DFT results

[HSE06] Nb4BaO11 [P6322]: net magnetic moment = 0.00 μB/formula unit
[PBE] AlV2B6 [P6/mmm]: magnetic moment per formula unit = 0.00 μB
[r2SCAN] Li2NiSb [F-43m]: net magnetic moment = 0.00 μB/formula unit
[r2SCAN] BeSi12N16 [P1]: magnetic moment per formula unit = 0.00 μB
[vdW-DF2] Ca2IrNi [R3m]: magnetic moment = 0.00 μB per formula unit
[SOGGA] SmIn2O4Cl [P4/mmm] (remark: another spin order may be lower): total magnetic moment = 4.65 μB per formula unit
[r2SCAN] B2 LuAu [Pm-3m]: magnetic moment = 0.00 μB per formula unit
[optB86b-vdW] PtAgTe3 [R3m]: net magnetic moment = 0.00 μB/formula unit
[r2SCAN] NiCoGd3 [C2/m]: magnetic moment = 22.36 μB/formula unit
[r2SCAN+U] Ruddlesden-Popper bilayer calcium ruthenate: net magnetic moment = 0.00 μB per formula unit
[r2SCAN] TcBaO3 [Pm-3m]: total spin moment = 0.00 μB/formula unit
[r2SCAN+U] orthorhombic yttrium cobaltite: total spin moment = 0.00 μB per formula unit